HSE06+D3 predicts that In3AsSe6 in P-1 has a conventional cell volume of 489.6 Å³ and a number of atoms in the cell of 20.

PBE gives RbSbF6 in Fm-3m a cell volume V (32 atoms) of 865.0 Å³.

r2SCAN+rVV10 gives Rb3Y2AcTe6 (rubidium yttrium actinium telluride) in C2/m a volume of the unit cell (Z = 2) of 933.1 Å³.

MACE-MPA-0 (machine-learned potential) predicts that TiSi3O8 in Immm has a unit cell volume (Z = 2) of 208.5 Å³.

AM05 gives B2 RhAl in Pm-3m a unit cell volume of 26.29 Å³ and a number of formula units Z of 1.

r2SCAN gives NiS2 (nickel sulfide) in Pnnm a volume of the unit cell (Z = 2) of 93.78 Å³ and a volume per atom of 15.63 Å³.

PBEsol predicts that WBa2TeO8 in I-4 has a unit cell volume of 397.0 Å³ and a number of formula units Z of 2.

r2SCAN predicts that W3AlSi in P4/nmm has a volume of the unit cell of 149.2 Å³ and a number of formula units Z of 2.

PET-OMAD-S (machine-learned potential) gives Li2PbSi (lithium lead silicide) in F-43m a unit cell volume of 324.1 Å³ and a number of formula units Z of 4.

PET-OMAD-S (machine-learned potential) gives V6SnGe (vanadium tin germanide) in P-6m2 a unit cell volume of 112.5 Å³ and a number of formula units Z of 1.

PBEsol predicts that Ti4Co7Ge6 (titanium cobalt germanide) in Im-3m has a volume of the conventional unit cell (34 atoms) of 431.0 Å³ and a volume per atom of 12.68 Å³.

r2SCAN+U predicts that MnCuTeO6 in Pna2_1 has a unit cell volume (36 atoms) of 374.4 Å³.

CHGNet 0.3.0 (machine-learned potential) predicts that brizziite (NaSbO3) has a unit cell volume (hexagonal axes) of 407.2 Å³ and a number of formula units Z of 6.

r2SCAN+rVV10 predicts that TaMoCo5Rh in P4/mmm has a conventional cell volume (8 atoms) of 94.78 Å³.

r2SCAN gives the V-Pd-Au-Ni compound V4PdAu3Ni16 in P-43m a volume of the conventional unit cell (Z = 1) of 284.2 Å³.

PBEsol gives AgSn2Se3 (silver tin selenide) in C2/c a cell volume V of 565.7 Å³ and a number of formula units Z of 4.